According to r²SCAN+U, TiO (P1) has a mean atoms-in-molecules (AIM) basin volume for Ti of 10.2 Å3 and a mean atoms-in-molecules (AIM) basin volume for O of 11.2 Å3.